DFT results

According to Boltzmann equation in r2SCAN, Pb3As4O9 (#160) (temperature: 300) has a lattice thermal conductivity (κ_xx + κ_yy + κ_zz)/3 at 300 K in r2SCAN of 1.25 W/mK, a lattice contribution to the thermal conductivity along the least conducting axis at 300 K, calculated by solving the BTE with the r²SCAN functional of 1.12 W/mK, a ratio of κ_L in the most conductive direction to that in the least conductive at 300 K (Boltzmann transport, r²SCAN) of 1.17, an average frequency-normalised phonon linewidth at 300 K (Boltzmann transport, r2SCAN) of 3.72 % and a relative coherence contribution to the lattice thermal conductivity at 300 K (BTE, r2SCAN) of 15.21 %.
At the Boltzmann equation in r2SCAN level, ordered LaGa0.5Al0.5O3 (#148) (temperature: 300) shows a lattice thermal conductivity (κ_xx + κ_yy + κ_zz)/3 at 300 K in r2SCAN of 4.7 W/mK, a lattice contribution to the thermal conductivity along the least conducting axis at 300 K, calculated by solving the BTE with the r²SCAN functional of 4.36 W/mK, a ratio of κ_L in the most conductive direction to that in the least conductive at 300 K (Boltzmann transport, r²SCAN) of 1.27, an average frequency-normalised phonon linewidth at 300 K (Boltzmann transport, r2SCAN) of 2.70 % and a relative coherence contribution to the lattice thermal conductivity at 300 K (BTE, r2SCAN) of 11.02 %.